DFT results

[phonons alone in r2SCAN, at 300 K] Hf₅Sn₃B (#193): r2SCAN electron mean free path at 300 K = 4.4 nm
[r2SCAN+rVV10] C₁₀H₁₁BrO (#4): effective mass of electrons = 3.90 m_0
[r2SCAN shifted to the HSE06 gap] Li₃SrTcN₃ (#148): calculated offset of the absorption onset above the band gap = 0.06 eV, direct absorption onset at α = 10 μm⁻¹ = 1.72 eV, direct-transition absorption coefficient α(589 nm) = 17 per μm, theoretical maximum power conversion efficiency of a 0.5 μm thick solar cell from direct absorption = 28.2 %
[r2SCAN+rVV10 with HSE06 band edges] sodium samarium selenide (NaSmSe₂) (R3̄m), Sm-site Fe: emission FWHM at 300 K for hole capture in charge state -1 = 0.33 eV